Calculated properties

| formula | space group | theory | R(450 nm) [%] | R(550 nm) [%] | R(633 nm) [%] | R(650 nm) [%] |
|---|---|---|---|---|---|---|
| tetragonal YRh4P2 | No. 136 | r²SCAN | 57 | 61 | 63 | 62 |
| orthorhombic Mg5PdAg6 | No. 71 | r²SCAN | 72 | 64 | 79 | 82 |
| cubic Laves phase PuRu2 | - | r²SCAN | 61 | 66 | 65 | 65 |
| orthorhombic CaYRh2Zn | No. 44 | r²SCAN | 44 | 49 | 51 | 52 |